Simulation summary

ReInBa2O6 (Fm-3m) was studied in r2SCAN, where its energy above hull (E_hull) equals 8 meV/atom, its cohesive energy (E_coh) equals 5.49 eV atom⁻¹, its density of states at the Fermi level equals 0.45 per eV per atom, its bare Sommerfeld coefficient equals 10.5 mJ/(mol K²), its ρ equals 7.96 g/cm³ and its formation energy with SOC equals -2.383 eV atom⁻¹.